First-principles data

When BaCeO3 (Pnma) is calculated with r2SCAN meta-GGA, the unit-cell volume is 343.0 Å³ and the number of formula units Z is 4.
We ran r2SCAN meta-GGA on Cu3Au4Al (I4/mmm) and found that its unit-cell volume (Z = 2) is 237.0 Å³.
When Sr2Hf3O8 (C2/m) is calculated with MACE-MPA-0 (machine-learned potential), the unit-cell volume (26 atoms) is 401.2 Å³.
When CHfTiW (P-6m2) is calculated with DFT (PBEsol), the unit-cell volume is 117.1 Å³ and the number of formula units Z is 2.